DFT results

r2SCAN run on Ga1 Ni15 Si4 in No. 123 finished: states at the Fermi level per eV per atom of its element (Ni 3d) = 0.68, states at the Fermi level per eV per atom of its element (Ga 4s) = 0.013, states at the Fermi level per eV per atom of its element (Ga 4p) = 0.046, states at the Fermi level per eV per atom of its element (Si 3p) = 0.061
r2SCAN+rVV10 run on Ba4 P1 Pd1 in No. 10 finished: volume = 48 Å³/atom